Computed values

| formula | symmetry | functional | result |
|---|---|---|---|
| HfRhCuGa | F-43m | r2SCAN | cell volume 241.3 Å³; number of atoms in the cell 16; volume per atom 15.08 Å³ |
| ZnAg5Sc6 | Cmmm | r2SCAN | conventional cell volume 472.8 Å³; number of formula units Z 2 |
| A-type La2O3 | - | PET-MAD-S 1.6 (machine-learned potential) | cell volume 81.47 Å³; number of formula units Z 1 |
| SnSbBr | P3m1 | optB88-vdW | unit-cell volume 98.19 Å³; number of formula units Z 1 |
| Cr2Ta3 | I4/mmm | BEEF-vdW | unit cell volume 156.1 Å³; number of formula units Z 2; volume per atom 15.61 Å³ |
| Ba2O5Se | P2_1/c | PBEsol | unit cell volume 589.8 Å³; number of atoms in the cell 32 |
| CdCaBaSb2 | Cmc2_1 | PET-OMAD-S (machine-learned potential) | unit cell volume (Z = 4) 639.6 Å³ |
| Ta3HfSi2 | Fmm2 | HSE06 | unit cell volume (Z = 4) 397.0 Å³; volume per atom 16.54 Å³ |